First-principles data

CoPt2Te6 (C2/m, No. 12) / r2SCAN+rVV10 / principal component of the electric field gradient at the cobalt site: 2.46 ×10²¹ V/m² / EFG asymmetry parameter η at the Co site: 0.64 / magnitude of CQ(Co): 25.0 MHz / frequency of the uppermost Co NQR line: 5.12 MHz
Rb5N2I4 (P2/m, No. 10) / r2SCAN+rVV10 / principal component of the electric field gradient at the nitrogen site: 9.80 ×10²¹ V/m² / EFG asymmetry parameter η at the N site: 0.01 / magnitude of CQ(N): 4.84 MHz / frequency of the uppermost N NQR line: 3.64 MHz
LiNiAsO4 (Pnma) / r2SCAN+U / principal component of the electric field gradient at the lithium site: -0.094 ×10²¹ V/m² / EFG asymmetry parameter η at the Li site: 0.94 / magnitude of CQ(Li): 0.091 MHz / frequency of the uppermost Li NQR line: 0.052 MHz / principal component of the electric field gradient at the nickel site: -1.47 ×10²¹ V/m² / EFG asymmetry parameter η at the Ni site: 0.26
Ni6AlAs (P4/mmm, No. 123) / r²SCAN / principal component of the electric field gradient at the aluminum site: -0.08 ×10²¹ V/m² / EFG asymmetry parameter η at the Al site: 0.00 / magnitude of CQ(Al): 0.278 MHz / frequency of the uppermost Al NQR line: 0.084 MHz / principal component of the electric field gradient at the arsenic site: 1.90 ×10²¹ V/m² / EFG asymmetry parameter η at the As site: 0.00
Pd6S (P-31c, No. 163) / r²SCAN / principal component of the electric field gradient at the sulfur site: -0.44 ×10²¹ V/m² / EFG asymmetry parameter η at the S site: 0.00 / magnitude of CQ(S): 0.740 MHz / frequency of the uppermost S NQR line: 0.370 MHz
TiVMo2 (P4/mmm, No. 123) / r²SCAN / principal component of the electric field gradient at the titanium site: 0.18 ×10²¹ V/m² / EFG asymmetry parameter η at the Ti site: 0.00 / magnitude of CQ(Ti): 1.08 MHz / frequency of the uppermost Ti NQR line: 0.231 MHz / principal component of the electric field gradient at the vanadium site: -0.37 ×10²¹ V/m² / EFG asymmetry parameter η at the V site: 0.00
Ac4Co3FeO12 (P-1, No. 2) / r2SCAN+U / principal component of the electric field gradient at the iron site: 2.15 ×10²¹ V/m² / EFG asymmetry parameter η at the Fe site: 0.11
Pd4Sn (Fdd2, No. 43) / r²SCAN / principal component of the electric field gradient at the tin site: 5.23 ×10²¹ V/m² / EFG asymmetry parameter η at the Sn site: 0.24
Y2AgIn2 (Amm2, No. 38) / r²SCAN / principal component of the electric field gradient at the silver site: 13.5 ×10²¹ V/m² / EFG asymmetry parameter η at the Ag site: 0.27
CoRh2Pt6 (C2/m) / r²SCAN / principal component of the electric field gradient at the cobalt site: 5.47 ×10²¹ V/m² / EFG asymmetry parameter η at the Co site: 0.23 / magnitude of CQ(Co): 55.6 MHz / frequency of the uppermost Co NQR line: 11.8 MHz / principal component of the electric field gradient at the rhodium site: 1.94 ×10²¹ V/m² / EFG asymmetry parameter η at the Rh site: 0.81
Cu2BCl6 (Ibam, No. 72) / r2SCAN+U+rVV10 / principal component of the electric field gradient at the copper site: 10.6 ×10²¹ V/m² / EFG asymmetry parameter η at the Cu site: 0.25 / magnitude of CQ(Cu): 56.1 MHz / frequency of the uppermost Cu NQR line: 28.4 MHz / principal component of the electric field gradient at the boron site: 0.03 ×10²¹ V/m²
La2CuZn2 (C2/m, No. 12) / r²SCAN / principal component of the electric field gradient at the copper site: 4.90 ×10²¹ V/m² / EFG asymmetry parameter η at the Cu site: 0.11 / magnitude of CQ(Cu): 26.1 MHz / frequency of the uppermost Cu NQR line: 13.1 MHz
TiMoP2 (P-3m1, No. 164) / r²SCAN / principal component of the electric field gradient at the titanium site: -1.16 ×10²¹ V/m² / EFG asymmetry parameter η at the Ti site: 0.00 / magnitude of CQ(Ti): 6.93 MHz / frequency of the uppermost Ti NQR line: 1.48 MHz / principal component of the electric field gradient at the molybdenum site: -6.31 ×10²¹ V/m² / EFG asymmetry parameter η at the Mo site: 0.00
CaRh6Sn6 (Immm, No. 71) / r²SCAN / principal component of the electric field gradient at the calcium site: -1.93 ×10²¹ V/m² / EFG asymmetry parameter η at the Ca site: 0.02 / magnitude of CQ(Ca): 1.91 MHz / frequency of the uppermost Ca NQR line: 0.409 MHz
RbLaPtO3 (C2/m, No. 12) / r²SCAN / principal component of the electric field gradient at the rubidium site: -3.81 ×10²¹ V/m² / EFG asymmetry parameter η at the Rb site: 0.04 / magnitude of CQ(Rb): 12.3 MHz / frequency of the uppermost Rb NQR line: 6.15 MHz / principal component of the electric field gradient at the lanthanum site: -6.76 ×10²¹ V/m² / EFG asymmetry parameter η at the La site: 0.75
YAgIn2 (P4/mmm, No. 123) / r²SCAN / principal component of the electric field gradient at the yttrium site: 0.47 ×10²¹ V/m² / EFG asymmetry parameter η at the Y site: 0.00 / principal component of the electric field gradient at the silver site: 0.53 ×10²¹ V/m² / EFG asymmetry parameter η at the Ag site: 0.00 / principal component of the electric field gradient at the indium site: 12.3 ×10²¹ V/m² / EFG asymmetry parameter η at the In site: 0.02
Ru5Rh (Amm2) / r²SCAN / principal component of the electric field gradient at the rhodium site: -0.58 ×10²¹ V/m² / EFG asymmetry parameter η at the Rh site: 0.82
Rb2MgU2Se6 (C2/m, No. 12) / r2SCAN+rVV10 / principal component of the electric field gradient at the rubidium site: -5.08 ×10²¹ V/m² / EFG asymmetry parameter η at the Rb site: 0.06 / magnitude of CQ(Rb): 16.4 MHz / frequency of the uppermost Rb NQR line: 8.20 MHz / principal component of the electric field gradient at the magnesium site: -0.24 ×10²¹ V/m² / EFG asymmetry parameter η at the Mg site: 0.29
Li2CrO2F (P-3m1, No. 164) / r2SCAN+U / principal component of the electric field gradient at the fluorine site: -0.50 ×10²¹ V/m² / EFG asymmetry parameter η at the F site: 0.20
YMnSi (Pnma, No. 62) / r²SCAN / principal component of the electric field gradient at the silicon site: 1.99 ×10²¹ V/m² / EFG asymmetry parameter η at the Si site: 0.32
Mn(O2)F4 (P-1, No. 2) / r2SCAN+rVV10 / principal component of the electric field gradient at the manganese site: -12.3 ×10²¹ V/m² / EFG asymmetry parameter η at the Mn site: 0.26 / magnitude of CQ(Mn): 98.3 MHz / frequency of the uppermost Mn NQR line: 29.1 MHz / principal component of the electric field gradient at the oxygen site: 11.4 ×10²¹ V/m² / EFG asymmetry parameter η at the O site: 0.78
Fe2NiPt3 (Cmmm, No. 65) / r²SCAN / principal component of the electric field gradient at the iron site: 0.63 ×10²¹ V/m² / principal component of the electric field gradient at the nickel site: -0.94 ×10²¹ V/m² / EFG asymmetry parameter η at the Ni site: 0.71 / magnitude of CQ(Ni): 3.67 MHz / frequency of the uppermost Ni NQR line: 1.98 MHz
Zr5C3As2 (R-3m, No. 166) / r²SCAN / principal component of the electric field gradient at the arsenic site: -3.59 ×10²¹ V/m² / EFG asymmetry parameter η at the As site: 0.00 / magnitude of CQ(As): 27.0 MHz / frequency of the uppermost As NQR line: 13.5 MHz
Ni6AuZn2 (C2/m, No. 12) / r²SCAN / principal component of the electric field gradient at the zinc site: 0.76 ×10²¹ V/m² / EFG asymmetry parameter η at the Zn site: 0.45 / magnitude of CQ(Zn): 2.23 MHz / frequency of the uppermost Zn NQR line: 0.646 MHz
LaNi2SnSb (P4/nmm, No. 129) / r²SCAN / principal component of the electric field gradient at the antimony site: 2.53 ×10²¹ V/m² / EFG asymmetry parameter η at the Sb site: 0.00 / magnitude of CQ(Sb): 33.3 MHz / frequency of the uppermost Sb NQR line: 9.98 MHz
Ni6InAl (P4/mmm, No. 123) / r²SCAN / principal component of the electric field gradient at the indium site: 1.79 ×10²¹ V/m² / EFG asymmetry parameter η at the In site: 0.00 / magnitude of CQ(In): 33.5 MHz / frequency of the uppermost In NQR line: 5.58 MHz / principal component of the electric field gradient at the aluminum site: -0.21 ×10²¹ V/m² / EFG asymmetry parameter η at the Al site: 0.00
Ca7RhN6 (Ibam, No. 72) / r²SCAN / principal component of the electric field gradient at the rhodium site: 1.55 ×10²¹ V/m² / EFG asymmetry parameter η at the Rh site: 0.52
CaPd4GaSn2 (R-3m, No. 166) / r²SCAN / principal component of the electric field gradient at the calcium site: -0.42 ×10²¹ V/m² / EFG asymmetry parameter η at the Ca site: 0.00 / magnitude of CQ(Ca): 0.411 MHz / frequency of the uppermost Ca NQR line: 0.088 MHz / principal component of the electric field gradient at the gallium site: -2.72 ×10²¹ V/m² / EFG asymmetry parameter η at the Ga site: 0.00
Ca2In6Ga (Cmmm, No. 65) / r²SCAN / principal component of the electric field gradient at the calcium site: 0.19 ×10²¹ V/m² / EFG asymmetry parameter η at the Ca site: 0.57 / magnitude of CQ(Ca): 0.185 MHz / frequency of the uppermost Ca NQR line: 0.038 MHz / principal component of the electric field gradient at the gallium site: 0.46 ×10²¹ V/m² / EFG asymmetry parameter η at the Ga site: 0.41
C26H18Br4CuN4O2 (P-1, No. 2) / r2SCAN+rVV10 / principal component of the electric field gradient at the copper site: 3.09 ×10²¹ V/m² / EFG asymmetry parameter η at the Cu site: 0.48 / magnitude of CQ(Cu): 16.5 MHz / frequency of the uppermost Cu NQR line: 8.54 MHz / principal component of the electric field gradient at the oxygen site: 14.4 ×10²¹ V/m² / EFG asymmetry parameter η at the O site: 0.33
La3AgAl2 (P4/mmm, No. 123) / r²SCAN / principal component of the electric field gradient at the aluminum site: -1.58 ×10²¹ V/m² / EFG asymmetry parameter η at the Al site: 0.00 / magnitude of CQ(Al): 5.59 MHz / frequency of the uppermost Al NQR line: 1.68 MHz
La2Rh2Sn (Immm, No. 71) / r²SCAN / principal component of the electric field gradient at the tin site: 2.66 ×10²¹ V/m² / EFG asymmetry parameter η at the Sn site: 0.25